Simulation summary

compound; symmetry; system; lab value; method; remark; result
defect chalcopyrite HgGa₂Se₄; -; -; -; r2SCAN + spin-orbit coupling; -; undoped Seebeck coefficient with scattering by density of states (900 K) -741 μV/K
Li₂MoOF₅; #8; -; -; r2SCAN+U; -; "other spins edge below the valence band top 2.27 eV; other spins edge above the conduction band bottom 0.62 eV"
CdTiGa2; P4/mmm; -; -; DFT (r2SCAN); -; "density of states within about 0.2 eV of the Fermi level 0.323 states/eV per atom; mean Fermi velocity 6.455 10⁵ m/s; shear modulus (Hill average) 53.26 GPa; Young's modulus (Hill average) 136.2 GPa; elastic constant C11 172.1 GPa; elastic constant C12 68.31 GPa"
junction between SrZrO₃ and La₀.₅Bi₀.₅In₀.₂₅Lu₀.₇₅O₃ on SrZrO₃(001); -; -; -; a dielectric-dependent hybrid + spin-orbit coupling; -; "hole barrier from the first layer into the second -1.10 eV; theoretical first layer's gap 5.93 eV; theoretical second layer's gap 4.02 eV"
Ti₉C₂N₄; #165; -; -; DFT (r2SCAN); -; states at the Fermi level 0.68 per eV per atom
CsLiTlSb; R3m; -; -; r2SCAN+rVV10; -; "theoretical least direct gap 1.05 eV; theoretical band gap with spin-orbit coupling 0.45 eV"
TlAgUSe₃; #63; -; -; r2SCAN+rVV10; -; "field gradient Vzz (Tl) 3.31 ×10²¹ V/m²; field gradient's asymmetry (Tl) 0.82; field gradient Vzz (Ag) -4.61 ×10²¹ V/m²; field gradient's asymmetry (Ag) 0.00"
α-Ni₂SiO₄; -; -; -; r2SCAN+U; -; net magnetic moment 0.0 μB/atom
Ba3La6CoCu2; P-31m; -; -; DFT (r2SCAN); -; volume 39 Å³/atom
CuAl₃As₂Se₂; #115; conduction electrons; -; r2SCAN + spin-orbit coupling; -; "Seebeck coefficient at 600 K (doping 1e+18 per cm³) -586 μV/K; Seebeck coefficient at 600 K (doping 1e+19 per cm³) -388 μV/K; Seebeck coefficient at 600 K (doping 1e+20 per cm³) -199 μV/K; Seebeck coefficient at 600 K (doping 1e+21 per cm³) -68 μV/K"
CsNaNpCl₆; #163; -; -; r2SCAN+U; -; net magnetic moment 0.3 μB/atom
phosphosiderite (FePO₄·2H₂O); -; -; -; hybrid DFT (HSE06); -; sizes of the largest moments within atomic spheres (Fe) 4.10 μB
Ti4Fe5Zn; P4/mmm; -; -; DFT (r2SCAN); -; mean interband ε2 from 800 to 2500 nm 37
ZrTiCSe; #186; -; -; DFT (r2SCAN); -; "field gradient Vzz (Zr) 1.95 ×10²¹ V/m²; field gradient's asymmetry (Zr) 0.00; quadrupole coupling size (Zr) 8.30 MHz; highest NQR line (Zr) 2.49 MHz; field gradient Vzz (Ti) 0.79 ×10²¹ V/m²; field gradient's asymmetry (Ti) 0.00"
FeIrCuGa; #216; -; -; DFT (r2SCAN); -; "mean Bader basin volume (Fe) 10.3 Å³; mean Bader basin volume (Ir) 19.6 Å³; mean Bader basin volume (Cu) 11.3 Å³; mean Bader basin volume (Ga) 11.3 Å³"
Mn3Ti3Sb2O16; P1; -; -; r2SCAN+U; -; "bulk over shear modulus 2.12; longitudinal sound speed 6.67 km/s; transverse sound speed 3.59 km/s; mean sound speed 4.01 km/s; Debye temperature 525 K; minimum lattice thermal conductivity 1.5 W/(m K)"
Hf₃Zn₃O(100) surface; #227; -; -; DFT (r2SCAN); -; surface energy 1.8 J/m2
C10H18N4O3; Cmcm; -; -; r2SCAN+rVV10; -; "hole mass (along a) 0.79 m_e; hole mass (along b) 24 m_e"
YBiSe₃; #11; Bi_Se, crystallographic site 2e, x/a = 0.75, y/b = 0.25, z/c = -0.02; -; DD-RSH-CAM; -; "transition level above valence band (+3/0) 0.67 eV; transition level below conduction band (+3/0) 1.38 eV; transition level above valence band (0/-1) 0.85 eV; transition level below conduction band (0/-1) 1.20 eV"
Ca₂Pd₃PtGe₄; #115; -; -; DFT (r2SCAN); -; resistivity times mean free path along worst axis 40.1 ×10⁻¹⁶ Ω m²
Sr₄As₂O; #139; Fe_Sr, Wyck. 4c, x/a = 0, y/b = 0.5, z/c = 0; -; r2SCAN+rVV10 with HSE06 band edges; -; "zero phonon line (electron capture at charge +1) 1.45 eV; relaxation energy (electron capture at charge +1) 0.51 eV; mean phonon energy (electron capture at charge +1) 25 meV; emission peak if radiative (electron capture at charge +1) 0.94 eV; emission width at 300 K (electron capture at charge +1) 0.40 eV"
ZnTeO₄; #13; -; -; phonons at Γ and the response to a field (r2SCAN); -; "static permittivity, as AMSET was given it 13.3; polar phonon's effective energy 55 meV"
PtSn/AlGaN₂ (0001) stack; -; -; -; DFT (r2SCAN); -; interface energy 1.76 J/m²
Ba2CoRuO6; I4/mmm; -; -; r2SCAN+U; -; "field gradient Vzz (Ba) 2.26 ×10²¹ V/m²; field gradient's asymmetry (Ba) 0.23; quadrupole coupling size (Ba) 12.9 MHz; highest NQR line (Ba) 6.50 MHz; field gradient Vzz (Co) -7.88 ×10²¹ V/m²; field gradient's asymmetry (Co) 0.79"
amorphous N40Si35H25 at 2.062 g/cm³; -; -; -; r2SCAN+rVV10; a learned potential made the glass; "harmonic heat capacity (100 K) 0.216 J/(g K); harmonic heat capacity (150 K) 0.378 J/(g K); harmonic heat capacity (200 K) 0.532 J/(g K); harmonic heat capacity (250 K) 0.674 J/(g K); harmonic heat capacity (300 K) 0.798 J/(g K); harmonic heat capacity (400 K) 0.990 J/(g K)"
Fm-3m RbF(100) on R-3m Ba3V2O8(01-12); -; -; -; r2SCAN+rVV10; -; "work of separation 0.430 J/m²; shortest distance across 2.60 Å; interface dipole -0.871 eV"
LaCo₂P₂; #129; -; LaCo2P2 (tetragonal, I4/mmm): saturation moment per atom = 0.156 μB (magnetic measurement); r2SCAN + spin-orbit coupling; -; spin magnetisation 0.14 T
LaSF; #194; T/K = 300; -; DFT (r2SCAN); -; "lattice thermal conductivity 4.1 W/(m K); isotopically pure lattice thermal conductivity 4.1 W/(m K); lattice thermal conductivity in 100 nm grains 3.3 W/(m K); lattice thermal diffusivity 2.1 mm²/s; isochoric heat capacity 1.93 MJ/(m³ K); heat capacity weighted anharmonic linewidth percent of frequency 2.3"
LiTl2AgSe2; Ibam; -; -; r2SCAN + spin-orbit coupling; -; "valence spin splitting 0.00 meV; valence spin splitting coefficient α 0.00 eV Å; conduction spin splitting 0.00 meV; conduction spin splitting coefficient α 0.00 eV Å"
InGaSb₂ (112) [zincblende (110)] with an InSb (110) overlayer, coincidence cell 2; -; -; -; r2SCAN+rVV10 with dielectric-dependent hybrid r2SCAN band edges; not checked against measurements; "valence offset (film less substrate) -0.08 eV; conduction offset (film less substrate) -0.06 eV"
Ca₂ScPt₃Ge₄; #115; -; -; DFT (r2SCAN); -; volume 20 Å³/atom
BiTaO₄(010) surface; #52; terminated by half a layer of Bi, with O beneath; -; DFT (r2SCAN); -; tensile surface stress averaged over directions -0.5 N/m